Calculated properties

* CaIrAl4 intermetallic in Pmma, orthorhombic: DFT-r2SCAN reflectivity at 450 nm 56 %, reflectivity at 550 nm 57 %, reflectivity at 633 nm 54 %, reflectivity at 650 nm 53 %
* NbPt9Zn2 intermetallic in P4/mmm, tetragonal: DFT-r2SCAN reflectivity at 450 nm 63 %, reflectivity at 550 nm 66 %, reflectivity at 633 nm 64 %, reflectivity at 650 nm 63 %
* Sr2Ag3GaGe4 (strontium silver gallium germanide) in P-4m2, tetragonal: DFT-r2SCAN reflectivity at 450 nm 49 %, reflectivity at 550 nm 51 %, reflectivity at 633 nm 50 %, reflectivity at 650 nm 50 %
* Li(O2)4 in R-3m: r2SCAN+rVV10 reflectivity at 450 nm 14 %, reflectivity at 550 nm 8 %, reflectivity at 633 nm 4 %, reflectivity at 650 nm 3 %
* Ag3Zn4In in Pmma: DFT-r2SCAN reflectivity at 450 nm 80 %, reflectivity at 550 nm 78 %, reflectivity at 633 nm 77 %, reflectivity at 650 nm 77 %
* Sc2RhPd in Fm-3m: DFT-r2SCAN reflectivity at 450 nm 28 %, reflectivity at 550 nm 45 %, reflectivity at 633 nm 54 %, reflectivity at 650 nm 56 %
* MgSn intermetallic in C2/m, monoclinic: DFT-r2SCAN reflectivity at 450 nm 74 %, reflectivity at 550 nm 66 %, reflectivity at 633 nm 65 %, reflectivity at 650 nm 65 %
* MgZn2Al6 intermetallic in C2/m, monoclinic: DFT-r2SCAN reflectivity at 450 nm 88 %, reflectivity at 550 nm 87 %, reflectivity at 633 nm 84 %, reflectivity at 650 nm 83 %
* Mg2Cu3Ga4 intermetallic in Fmmm, orthorhombic: DFT-r2SCAN reflectivity at 450 nm 75 %, reflectivity at 550 nm 74 %, reflectivity at 633 nm 75 %, reflectivity at 650 nm 75 %
* Cu2IrGa intermetallic in F-43m, cubic: DFT-r2SCAN reflectivity at 450 nm 51 %, reflectivity at 550 nm 59 %, reflectivity at 633 nm 60 %, reflectivity at 650 nm 60 %
* BaMgAg2In2 in P-3m1: DFT-r2SCAN reflectivity at 450 nm 60 %, reflectivity at 550 nm 49 %, reflectivity at 633 nm 54 %, reflectivity at 650 nm 55 %
* La3Ni3In8 intermetallic in C2/m, monoclinic: DFT-r2SCAN reflectivity at 450 nm 54 %, reflectivity at 550 nm 55 %, reflectivity at 633 nm 57 %, reflectivity at 650 nm 58 %
* CaRuAsF in P4/nmm: DFT-r2SCAN reflectivity at 450 nm 38 %, reflectivity at 550 nm 49 %, reflectivity at 633 nm 42 %, reflectivity at 650 nm 40 %
* Sc2Pt3Cu2 intermetallic in C2/m, monoclinic: DFT-r2SCAN reflectivity at 450 nm 44 %, reflectivity at 550 nm 53 %, reflectivity at 633 nm 60 %, reflectivity at 650 nm 60 %
* PaHCl2 in P63/mmc, hexagonal: r2SCAN+rVV10 reflectivity at 450 nm 10 %, reflectivity at 550 nm 5 %, reflectivity at 633 nm 9 %, reflectivity at 650 nm 10 %
* BaPdGa2Ge (barium palladium gallium germanide) in I4mm, tetragonal: DFT-r2SCAN reflectivity at 450 nm 54 %, reflectivity at 550 nm 54 %, reflectivity at 633 nm 55 %, reflectivity at 650 nm 55 %
* Ba3Zn2Al4 intermetallic in C2/m, monoclinic: DFT-r2SCAN reflectivity at 450 nm 49 %, reflectivity at 550 nm 50 %, reflectivity at 633 nm 47 %, reflectivity at 650 nm 47 %
* TiRhPtCu intermetallic in F-43m, cubic: DFT-r2SCAN reflectivity at 450 nm 58 %, reflectivity at 550 nm 55 %, reflectivity at 633 nm 46 %, reflectivity at 650 nm 47 %
* HfPdAl intermetallic in P-62m, hexagonal: DFT-r2SCAN reflectivity at 450 nm 55 %, reflectivity at 550 nm 59 %, reflectivity at 633 nm 55 %, reflectivity at 650 nm 56 %
* ScIrAl intermetallic in P-62m, hexagonal: DFT-r2SCAN reflectivity at 450 nm 54 %, reflectivity at 550 nm 51 %, reflectivity at 633 nm 53 %, reflectivity at 650 nm 53 %
* Np2Co2In in P4/mbm: DFT-r2SCAN reflectivity at 450 nm 53 %, reflectivity at 550 nm 54 %, reflectivity at 633 nm 58 %, reflectivity at 650 nm 58 %
* Mg4RhAu3 intermetallic in P4/mmm, tetragonal: DFT-r2SCAN reflectivity at 450 nm 75 %, reflectivity at 550 nm 76 %, reflectivity at 633 nm 79 %, reflectivity at 650 nm 81 %
* La3Ag11 intermetallic in Immm, orthorhombic: DFT-r2SCAN reflectivity at 450 nm 51 %, reflectivity at 550 nm 62 %, reflectivity at 633 nm 65 %, reflectivity at 650 nm 65 %
* Mg2IrAl3 intermetallic in R-3m, rhombohedral: DFT-r2SCAN reflectivity at 450 nm 55 %, reflectivity at 550 nm 63 %, reflectivity at 633 nm 64 %, reflectivity at 650 nm 64 %
* MgScTa2N4 (magnesium scandium tantalum nitride) in P2/m, monoclinic: DFT-r2SCAN reflectivity at 450 nm 30 %, reflectivity at 550 nm 55 %, reflectivity at 633 nm 64 %, reflectivity at 650 nm 66 %
* W3CoB4 (tungsten cobalt boride) in Pmm2, orthorhombic: DFT-r2SCAN reflectivity at 450 nm 50 %, reflectivity at 550 nm 53 %, reflectivity at 633 nm 55 %, reflectivity at 650 nm 57 %
* Ca3AgGe3 in Cmcm: DFT-r2SCAN reflectivity at 450 nm 48 %, reflectivity at 550 nm 46 %, reflectivity at 633 nm 48 %, reflectivity at 650 nm 48 %
* Y4GaGe3 (yttrium gallium germanide) in Pmm2, orthorhombic: DFT-r2SCAN reflectivity at 450 nm 44 %, reflectivity at 550 nm 43 %, reflectivity at 633 nm 40 %, reflectivity at 650 nm 39 %
* In2Ga2Sn intermetallic in C2/m, monoclinic: DFT-r2SCAN reflectivity at 450 nm 85 %, reflectivity at 550 nm 87 %, reflectivity at 633 nm 87 %, reflectivity at 650 nm 86 %
* Mg3AuGa3Ge2 (magnesium gold gallium germanide) in P-62m, hexagonal: DFT-r2SCAN reflectivity at 450 nm 66 %, reflectivity at 550 nm 60 %, reflectivity at 633 nm 64 %, reflectivity at 650 nm 64 %
* PdAu2Bi2Sb2 in C2/m: r2SCAN+rVV10 reflectivity at 450 nm 63 %, reflectivity at 550 nm 65 %, reflectivity at 633 nm 64 %, reflectivity at 650 nm 65 %
* MgAg5 intermetallic in R32, rhombohedral: DFT-r2SCAN reflectivity at 450 nm 86 %, reflectivity at 550 nm 91 %, reflectivity at 633 nm 92 %, reflectivity at 650 nm 92 %